With r2SCAN meta-GGA, we obtain for Ra2PtCmO6 in Fm-3m a ΔH_f (incl. SOC) of -2.377 eV/atom and a N(E_F) with SOC of 0.87 per eV per atom.
With r2SCAN meta-GGA, we obtain for Y2CmN3 in P-3m1 a ΔH_f (incl. SOC) of -1.822 eV/atom and a N(E_F) with SOC of 0.04 per eV per atom.